First-principles data

KGdGeS4 (space group P21) | r2SCAN+rVV10 | rms displacement along one axis at 0 K (K) 0.070 Å | rms displacement along one axis at 0 K (Gd) 0.037 Å | rms displacement along one axis at 0 K (Ge) 0.042 Å | rms displacement along one axis at 0 K (S) 0.056 Å
Ba$_{6}$PtTi$_{5}$O$_{18}$ (space group P3m1, trigonal) | r2SCAN meta-GGA | rms displacement along one axis at 0 K (Ba) 0.036 Å | rms displacement along one axis at 0 K (Pt) 0.025 Å | rms displacement along one axis at 0 K (Ti) 0.039 Å | rms displacement along one axis at 0 K (O) 0.057 Å
α-PbCl2-type MnF$_{2}$ | r2SCAN+U | rms displacement along one axis at 0 K (Mn) 0.046 Å | rms displacement along one axis at 0 K (F) 0.063 Å
AgInGeSe$_{4}$ (space group I$\bar{4}$, tetragonal) | r2SCAN+rVV10 | rms displacement along one axis at 0 K (Ag) 0.054 Å | rms displacement along one axis at 0 K (In) 0.043 Å | rms displacement along one axis at 0 K (Ge) 0.044 Å | rms displacement along one axis at 0 K (Se) 0.047 Å
Pb$_{2}$Bi$_{2}$Te$_{5}$ (space group P$\bar{3}$m1, trigonal) | r2SCAN+rVV10 | rms displacement along one axis at 0 K (Pb) 0.042 Å | rms displacement along one axis at 0 K (Bi) 0.039 Å | rms displacement along one axis at 0 K (Te) 0.043 Å
Sr$_{3}$Te$_{2}$Se (space group Immm, orthorhombic) | r2SCAN+rVV10 | rms displacement along one axis at 0 K (Sr) 0.045 Å | rms displacement along one axis at 0 K (Te) 0.040 Å | rms displacement along one axis at 0 K (Se) 0.046 Å
CsErZnTe$_{3}$ (space group Cmcm, orthorhombic) | r2SCAN+rVV10 | rms displacement along one axis at 0 K (Cs) 0.050 Å | rms displacement along one axis at 0 K (Er) 0.038 Å | rms displacement along one axis at 0 K (Zn) 0.051 Å | rms displacement along one axis at 0 K (Te) 0.041 Å
MnH2P2O7 (space group C2/c) | r2SCAN+U | rms displacement along one axis at 0 K (Mn) 0.046 Å | rms displacement along one axis at 0 K (H) 0.124 Å | rms displacement along one axis at 0 K (P) 0.043 Å | rms displacement along one axis at 0 K (O) 0.062 Å